Simulation summary

We ran r²SCAN on Y4GaCBi (Cmcm) and found that its principal component of the electric field gradient at the bismuth site is -21.3 ×10²¹ V/m², its asymmetry parameter η of the Bi EFG tensor is 0.11, its size of the Bi NMR quadrupolar coupling C_Q is 217 MHz and its maximum bismuth nuclear quadrupole resonance (NQR) frequency is 36.2 MHz.
When rhombohedral intermetallic Cu6Ga (R-3) is calculated with r²SCAN, the principal component of the electric field gradient at the copper site is 1.38 ×10²¹ V/m², the asymmetry parameter η of the Cu EFG tensor is 0.55, the size of the Cu NMR quadrupolar coupling C_Q is 7.32 MHz, the maximum copper nuclear quadrupole resonance (NQR) frequency is 3.84 MHz, the principal component of the electric field gradient at the gallium site is 2.25 ×10²¹ V/m² and the asymmetry parameter η of the Ga EFG tensor is 0.00.
When monoclinic sodium iron vanadium oxide (NaFeV2O7) (C2) is calculated with r2SCAN+U, the principal component of the electric field gradient at the vanadium site is 4.09 ×10²¹ V/m², the asymmetry parameter η of the V EFG tensor is 0.67, the size of the V NMR quadrupolar coupling C_Q is 5.14 MHz and the maximum vanadium nuclear quadrupole resonance (NQR) frequency is 1.05 MHz.
We ran r2SCAN+rVV10 on C14H8Cl2FeN5S2 (P-1) and found that its principal component of the electric field gradient at the iron site is 2.24 ×10²¹ V/m² and its asymmetry parameter η of the Fe EFG tensor is 0.11.
When hexagonal La2Si3O9 (P63/m) is calculated with r²SCAN, the principal component of the electric field gradient at the lanthanum site is 12.7 ×10²¹ V/m², the asymmetry parameter η of the La EFG tensor is 0.00, the size of the La NMR quadrupolar coupling C_Q is 63.1 MHz, the maximum lanthanum nuclear quadrupole resonance (NQR) frequency is 13.5 MHz, the principal component of the electric field gradient at the silicon site is 2.91 ×10²¹ V/m² and the asymmetry parameter η of the Si EFG tensor is 0.58.
When Pd6AuIn (C2/m) is calculated with r²SCAN, the principal component of the electric field gradient at the indium site is 0.62 ×10²¹ V/m², the size of the In NMR quadrupolar coupling C_Q is 11.5 MHz and the maximum indium nuclear quadrupole resonance (NQR) frequency is 1.92 MHz.
We ran r2SCAN+rVV10 on Rb2Pd2NpSe4 (C2/m) and found that its principal component of the electric field gradient at the rubidium site is -3.19 ×10²¹ V/m², its asymmetry parameter η of the Rb EFG tensor is 0.43, its size of the Rb NMR quadrupolar coupling C_Q is 10.3 MHz and its maximum rubidium nuclear quadrupole resonance (NQR) frequency is 5.30 MHz.
We ran r²SCAN on tetragonal intermetallic ScInAl2 (P4/mmm) and found that its principal component of the electric field gradient at the scandium site is -0.31 ×10²¹ V/m², its asymmetry parameter η of the Sc EFG tensor is 0.00, its size of the Sc NMR quadrupolar coupling C_Q is 1.67 MHz, its maximum scandium nuclear quadrupole resonance (NQR) frequency is 0.358 MHz, its principal component of the electric field gradient at the indium site is 9.07 ×10²¹ V/m² and its asymmetry parameter η of the In EFG tensor is 0.00.
When monoclinic intermetallic Ni2RhPt8 (C2/m) is calculated with r²SCAN, the principal component of the electric field gradient at the nickel site is 3.90 ×10²¹ V/m², the asymmetry parameter η of the Ni EFG tensor is 0.62, the size of the Ni NMR quadrupolar coupling C_Q is 15.3 MHz, the maximum nickel nuclear quadrupole resonance (NQR) frequency is 8.10 MHz and the principal component of the electric field gradient at the rhodium site is 0.87 ×10²¹ V/m².
We ran r2SCAN+rVV10 on (NH4)2Pt(C2O4)2·2H2O (P21/c) and found that its principal component of the electric field gradient at the nitrogen site is -0.40 ×10²¹ V/m², its asymmetry parameter η of the N EFG tensor is 0.18, its size of the N NMR quadrupolar coupling C_Q is 0.197 MHz and its maximum nitrogen nuclear quadrupole resonance (NQR) frequency is 0.157 MHz.
When orthorhombic intermetallic Hf4PdGa3 (Pmm2) is calculated with r²SCAN, the principal component of the electric field gradient at the palladium site is -6.35 ×10²¹ V/m², the asymmetry parameter η of the Pd EFG tensor is 0.89, the size of the Pd NMR quadrupolar coupling C_Q is 101 MHz and the maximum palladium nuclear quadrupole resonance (NQR) frequency is 27.3 MHz.
When inverse perovskite Tb3InN is calculated with r²SCAN, the principal component of the electric field gradient at the indium site is 0.00 ×10²¹ V/m² and the principal component of the electric field gradient at the nitrogen site is 0.00 ×10²¹ V/m².
When tetragonal barium copper ruthenium oxide (Ba10CuRu4O20) (I4/m) is calculated with r2SCAN+U, the principal component of the electric field gradient at the copper site is 17.3 ×10²¹ V/m², the asymmetry parameter η of the Cu EFG tensor is 0.19, the size of the Cu NMR quadrupolar coupling C_Q is 91.8 MHz, the maximum copper nuclear quadrupole resonance (NQR) frequency is 46.2 MHz, the principal component of the electric field gradient at the ruthenium site is -6.97 ×10²¹ V/m² and the asymmetry parameter η of the Ru EFG tensor is 0.91.
When trigonal CuCrS2 (copper chromium disulfide) (P3m1) is calculated with r²SCAN, the principal component of the electric field gradient at the copper site is -3.56 ×10²¹ V/m², the asymmetry parameter η of the Cu EFG tensor is 0.00, the size of the Cu NMR quadrupolar coupling C_Q is 18.9 MHz, the maximum copper nuclear quadrupole resonance (NQR) frequency is 9.47 MHz, the principal component of the electric field gradient at the chromium site is 0.88 ×10²¹ V/m² and the asymmetry parameter η of the Cr EFG tensor is 0.00.
When triclinic RbSeS4 (P-1) is calculated with r2SCAN+rVV10, the principal component of the electric field gradient at the rubidium site is -1.93 ×10²¹ V/m², the asymmetry parameter η of the Rb EFG tensor is 0.48, the size of the Rb NMR quadrupolar coupling C_Q is 6.25 MHz, the maximum rubidium nuclear quadrupole resonance (NQR) frequency is 3.24 MHz, the principal component of the electric field gradient at the selenium site is -60.2 ×10²¹ V/m² and the asymmetry parameter η of the Se EFG tensor is 0.46.
We ran r²SCAN on rhombohedral lithium scandium protactinium sulfide (LiSc3Pa3S8) (R-3m) and found that its principal component of the electric field gradient at the lithium site is 0.00 ×10²¹ V/m², its principal component of the electric field gradient at the scandium site is -0.45 ×10²¹ V/m², its asymmetry parameter η of the Sc EFG tensor is 0.50, its size of the Sc NMR quadrupolar coupling C_Q is 2.41 MHz and its maximum scandium nuclear quadrupole resonance (NQR) frequency is 0.503 MHz.
When triclinic C22H30O4S2Si2 (P-1) is calculated with r2SCAN+rVV10, the principal component of the electric field gradient at the silicon site is 4.10 ×10²¹ V/m², the asymmetry parameter η of the Si EFG tensor is 0.13, the principal component of the electric field gradient at the sulfur site is -1.79 ×10²¹ V/m², the asymmetry parameter η of the S EFG tensor is 0.59, the size of the S NMR quadrupolar coupling C_Q is 3.01 MHz and the maximum sulfur nuclear quadrupole resonance (NQR) frequency is 1.59 MHz.
When orthorhombic intermetallic YRuZn2 (Pnma) is calculated with r²SCAN, the principal component of the electric field gradient at the yttrium site is -7.01 ×10²¹ V/m², the asymmetry parameter η of the Y EFG tensor is 0.36, the principal component of the electric field gradient at the ruthenium site is 10.7 ×10²¹ V/m², the asymmetry parameter η of the Ru EFG tensor is 0.15, the size of the Ru NMR quadrupolar coupling C_Q is 119 MHz and the maximum ruthenium nuclear quadrupole resonance (NQR) frequency is 35.5 MHz.
When SrMgAuGe2 (I-4m2) is calculated with r²SCAN, the principal component of the electric field gradient at the strontium site is 1.31 ×10²¹ V/m², the asymmetry parameter η of the Sr EFG tensor is 0.00, the size of the Sr NMR quadrupolar coupling C_Q is 9.66 MHz, the maximum strontium nuclear quadrupole resonance (NQR) frequency is 1.61 MHz, the principal component of the electric field gradient at the magnesium site is -0.87 ×10²¹ V/m² and the asymmetry parameter η of the Mg EFG tensor is 0.00.
When monoclinic intermetallic La4CoNi (P21/m) is calculated with r²SCAN, the principal component of the electric field gradient at the cobalt site is -11.3 ×10²¹ V/m², the asymmetry parameter η of the Co EFG tensor is 0.13, the size of the Co NMR quadrupolar coupling C_Q is 115 MHz, the maximum cobalt nuclear quadrupole resonance (NQR) frequency is 24.6 MHz, the principal component of the electric field gradient at the nickel site is 10.5 ×10²¹ V/m² and the asymmetry parameter η of the Ni EFG tensor is 0.83.
We ran r²SCAN on cubic cesium rubidium yttrium fluoride (Cs2RbYF6) (Fm-3m) and found that its principal component of the electric field gradient at the cesium site is 0.00 ×10²¹ V/m², its principal component of the electric field gradient at the rubidium site is 0.00 ×10²¹ V/m², its principal component of the electric field gradient at the yttrium site is 0.00 ×10²¹ V/m², its principal component of the electric field gradient at the fluorine site is -0.49 ×10²¹ V/m² and its asymmetry parameter η of the F EFG tensor is 0.00.
When monoclinic sodium scandium plutonium sulfide (Na3Sc2PuS6) (C2/m) is calculated with r²SCAN, the principal component of the electric field gradient at the scandium site is 0.29 ×10²¹ V/m², the asymmetry parameter η of the Sc EFG tensor is 0.32, the size of the Sc NMR quadrupolar coupling C_Q is 1.55 MHz and the maximum scandium nuclear quadrupole resonance (NQR) frequency is 0.329 MHz.
We ran r²SCAN on Zr(O2)(SO4) (Pnma) and found that its principal component of the electric field gradient at the zirconium site is 2.38 ×10²¹ V/m², its asymmetry parameter η of the Zr EFG tensor is 0.39, its size of the Zr NMR quadrupolar coupling C_Q is 10.1 MHz, its maximum zirconium nuclear quadrupole resonance (NQR) frequency is 2.96 MHz, its principal component of the electric field gradient at the sulfur site is 0.40 ×10²¹ V/m² and its asymmetry parameter η of the S EFG tensor is 0.74.
We ran r2SCAN+U on orthorhombic NiCrO4 (nickel(II) chromate) (Cmcm) and found that its principal component of the electric field gradient at the nickel site is -0.46 ×10²¹ V/m², its asymmetry parameter η of the Ni EFG tensor is 0.89, its size of the Ni NMR quadrupolar coupling C_Q is 1.78 MHz, its maximum nickel nuclear quadrupole resonance (NQR) frequency is 1.00 MHz, its principal component of the electric field gradient at the chromium site is 1.98 ×10²¹ V/m² and its asymmetry parameter η of the Cr EFG tensor is 0.56.
When Ca4RhAg2 (R-3m) is calculated with r²SCAN, the principal component of the electric field gradient at the rhodium site is 1.05 ×10²¹ V/m², the asymmetry parameter η of the Rh EFG tensor is 0.00, the principal component of the electric field gradient at the silver site is -2.02 ×10²¹ V/m² and the asymmetry parameter η of the Ag EFG tensor is 0.00.
We ran r2SCAN+rVV10 on tetragonal Ba4SiP4 (P42/nmc) and found that its principal component of the electric field gradient at the phosphorus site is 7.06 ×10²¹ V/m² and its asymmetry parameter η of the P EFG tensor is 0.35.
When orthorhombic intermetallic CaNi4Ga (Cmmm) is calculated with r²SCAN, the principal component of the electric field gradient at the calcium site is 3.07 ×10²¹ V/m², the asymmetry parameter η of the Ca EFG tensor is 0.50, the size of the Ca NMR quadrupolar coupling C_Q is 3.03 MHz, the maximum calcium nuclear quadrupole resonance (NQR) frequency is 0.631 MHz, the principal component of the electric field gradient at the gallium site is 8.43 ×10²¹ V/m² and the asymmetry parameter η of the Ga EFG tensor is 0.74.
We ran r2SCAN+rVV10 on monoclinic rubidium lithium lead bromide (RbLiPbBr4) (P21/m) and found that its principal component of the electric field gradient at the rubidium site is -2.63 ×10²¹ V/m², its asymmetry parameter η of the Rb EFG tensor is 0.04, its size of the Rb NMR quadrupolar coupling C_Q is 8.50 MHz, its maximum rubidium nuclear quadrupole resonance (NQR) frequency is 4.25 MHz, its principal component of the electric field gradient at the lithium site is -0.021 ×10²¹ V/m² and its asymmetry parameter η of the Li EFG tensor is 0.43.
When orthorhombic magnesium nickel hydride (MgNi2H3) (Cmce) is calculated with r²SCAN, the principal component of the electric field gradient at the magnesium site is -1.84 ×10²¹ V/m², the asymmetry parameter η of the Mg EFG tensor is 0.69, the size of the Mg NMR quadrupolar coupling C_Q is 8.84 MHz, the maximum magnesium nuclear quadrupole resonance (NQR) frequency is 2.46 MHz, the principal component of the electric field gradient at the nickel site is -1.73 ×10²¹ V/m² and the asymmetry parameter η of the Ni EFG tensor is 0.25.
When triclinic manganese palladium oxide (MnPdO6) (P1) is calculated with r2SCAN+rVV10, the principal component of the electric field gradient at the manganese site is 10.2 ×10²¹ V/m², the asymmetry parameter η of the Mn EFG tensor is 0.34, the size of the Mn NMR quadrupolar coupling C_Q is 81.2 MHz and the maximum manganese nuclear quadrupole resonance (NQR) frequency is 23.8 MHz.
We ran r2SCAN+rVV10 on triclinic AlP3N3HBr4Cl6 (P-1) and found that its principal component of the electric field gradient at the aluminum site is 0.64 ×10²¹ V/m², its asymmetry parameter η of the Al EFG tensor is 0.25, its size of the Al NMR quadrupolar coupling C_Q is 2.26 MHz, its maximum aluminum nuclear quadrupole resonance (NQR) frequency is 0.669 MHz, its principal component of the electric field gradient at the hydrogen site is 2.88 ×10²¹ V/m² and its asymmetry parameter η of the H EFG tensor is 0.20.
We ran r²SCAN on tetragonal zirconium rhodium silicide (ZrRh2Si2) (I4/mmm) and found that its principal component of the electric field gradient at the silicon site is 0.13 ×10²¹ V/m² and its asymmetry parameter η of the Si EFG tensor is 0.00.